DFT results

With rVV10, we obtain for an ultrathin sheet of SnTeS4 in Pmn21, no. 31 (1L) an energy of cleavage of 0.35 J m-2.

Calculations on an ultrathin sheet of MoSeTe in Pnnm, no. 58 (1L) with rVV10 yield an energy of cleavage of 0.46 J m-2.

Calculations on an ultrathin sheet of Hf5S6Se4 in C2/m, no. 12 (2 monolayers) with rVV10 yield an energy of cleavage of 0.41 J m-2.

With r2SCAN+D3(BJ), we obtain for an ultrathin sheet of ε-InSe (3 monolayers) an energy of cleavage of 0.25 J m-2.

Calculations on a sheet of ZnPS3 in R-3 (2 layers) with HSE06+D3 yield an energy of cleavage of 0.23 J m-2.

With r2SCAN+D4, we obtain for a sheet of LuSbI6 in C2 (3 layers) an energy of cleavage of 0.15 J m-2.

Calculations on an ultrathin sheet of hafnium niobium telluride (Hf2NbTe6) in C2/m, no. 12 (1L) with r2SCAN+D3(BJ) yield an energy of cleavage of 0.36 J m-2.

Calculations on an ultrathin sheet of WSTe in R3m, no. 160 (2 monolayers) with rVV10 yield an energy of cleavage of 0.47 J m-2.